Calculated properties

crystal & symmetry & method & result \\
\hline
monoclinic potassium lithium cadmium oxide KLiCd3O4 & Cm & HSE06 & unit cell volume (Z = 2) 275.9 Å³ \\
orthorhombic zirconium indium carbide Zr4InC2 & Cmcm & r²SCAN & volume of the conventional unit cell 487.5 Å³; number of atoms in the cell 28; volume per atom 17.41 Å³ \\
sinoite (Si2ON2) & - & r2SCAN+rVV10 & volume of the conventional unit cell (Z = 4) 235.6 Å³ \\
rhombohedral mercury strontium arsenide Hg4SrAs2 & R-3m & PBEsol & cell volume (hexagonal axes) 512.6 Å³; number of atoms in the cell 21 \\
triclinic AlSbSSe3 & P1 & r²SCAN & conventional cell volume (Z = 1) 176.7 Å³ \\
scheelite-type CrYO4 & - & r²SCAN & unit cell volume 281.3 Å³; number of formula units Z 4; volume per atom 11.72 Å³ \\
trigonal TiSeTe & P3m1 & r2SCAN+rVV10 & volume of the unit cell 74.80 Å³; number of atoms in the cell 3; volume per atom 24.93 Å³ \\
orthorhombic V3Re intermetallic & Cmmm & r²SCAN & volume of the unit cell (8 atoms) 107.7 Å³; volume per atom 13.47 Å³ \\
GaAlP2 & P3m1 & PBE & cell volume V 83.62 Å³; number of atoms in the cell 4 \\
tetragonal niobium germanide Nb5Ge3 & I4/mcm & PET-OMat (a learned potential that was trained on PBE), at its own relaxed structure and not DFT's & unit cell volume 544.3 Å³; number of formula units Z 4 \\
ZrTiSi2 & Pmc21 & PBEsol & volume of the unit cell 128.2 Å³; number of formula units Z 2; volume per atom 16.02 Å³ \\
trigonal CaBaAsP & P3m1 & PBEsol & cell volume V 116.6 Å³; number of atoms in the cell 4 \\
Ga2Br4ICl & Cm & r2SCAN+rVV10 & conventional cell volume 451.1 Å³; number of formula units Z 2 \\
trigonal indium selenide In2Se & P-3m1 & r2SCAN+rVV10 & unit cell volume (Z = 1) 79.98 Å³ \\
monoclinic TaNF & C2/m & r²SCAN & volume of the conventional unit cell 336.7 Å³; number of formula units Z 8; volume per atom 14.03 Å³ \\
cubic VFe2Co intermetallic & Fm-3m & PBE & unit cell volume 187.5 Å³; number of formula units Z 4 \\